Computed values

AlZnLi₂Si₂ (space group P-4m2, No. 115) was studied in r2SCAN, where its magnetic moment equals 0.00 μB per formula unit.
Within r2SCAN, WTaN (space group P4/nmm, No. 129) is found to have a total spin moment of 0.00 μB per formula unit.
FeMn₂Ti₂Sb (space group P-3m1, No. 164) was studied in r2SCAN, where its magnetic moment equals 5.45 μB per formula unit.
β-copper tetraborate was studied in r2SCAN+U+rVV10, where its total spin moment per formula unit equals 0.00 μB.
Ga4BN5 (space group P-4m2) was studied in r2SCAN, where its total magnetic moment per formula unit equals 0.00 μ_B.
Co₃ZnF₈ (space group C222, No. 21) was studied in r2SCAN+U, where its magnetic moment equals 3.0 μB/formula unit.
Within PBEsol, cubic cesium manganese fluoride (space group Pm-3m, No. 221) (remark: not the ground state) is found to have a total magnetic moment per formula unit of 5.0 μ_B.
Within PBEsol, Bi2AlRuO6 (space group R-3) (remark: another spin order may be lower) is found to have a net magnetisation of 1.00 μB per formula unit.
Rh₂FeHf (space group Fm-3m, No. 225) was studied in r2SCAN (remark: the magnetic order is undecided), where its total magnetic moment equals 4.0 μB/formula unit.
Within r2SCAN, IrV₃B₄ (space group P-6m2, No. 187) is found to have a magnetic moment per formula unit of 0.00 μB.
BaYMn2O5 (space group P4/nmm) was studied in PBE+U, where its total magnetic moment per formula unit equals 0.00 μ_B.
Cr3Fe5 (space group Cmmm) was studied in revTPSS (remark: doubtful; another spin order may be lower), where its magnetic moment per formula unit equals 4.65 μB.
Within LDA, Ti₂NbHfO₈ (space group P422, No. 89) (remark: another spin order may be lower) is found to have a magnetic moment per formula unit of 0.99 μB.
Within r2SCAN, Fe₆Y₁₂Ge (space group Im-3, No. 204) is found to have a total spin moment of 8.89 μB/formula unit.
Sc₅Lu₆TlO₁₈ (space group P2₁/c, No. 14) was studied in HSE06, where its magnetic moment per formula unit equals 0.00 μB.
NdScI3 (space group C2/m) was studied in r2SCAN+rVV10 (remark: 4f moments left out), where its magnetic moment equals 0.00 μB/formula unit.
Pt₃Pd₂Co₂ (space group Imm2, No. 44) was studied in r2SCAN (remark: another spin order may be lower), where its net magnetisation equals 5.98 μB per formula unit.
Within r2SCAN, HfCrB2 (space group Amm2) is found to have a total magnetic moment of 0.00 μB/formula unit.
Ti₃MgN₄ (space group Pm-3m, No. 221) was studied in r2SCAN, where its net magnetic moment equals 0.00 μB/formula unit.
Within r2SCAN, GaY₄S₃ (space group Pm-3m, No. 221) is found to have a net magnetic moment of 0.00 μB/formula unit.
ZnKP (space group P2₁3, No. 198) was studied in r2SCAN, where its total magnetic moment per formula unit equals 0.00 μ_B.
Within r2SCAN, Na5VO4(SO4) (space group Pc) is found to have a net moment per formula unit of 0.00 μB.
NiMgO₃ (space group P-31c, No. 163) was studied in r2SCAN+rVV10, where its total spin moment equals 0.00 μB per formula unit.
magnesium phosphide (space group P-3m1, No. 164) was studied in HSE06, where its total spin moment per formula unit equals 0.00 μB.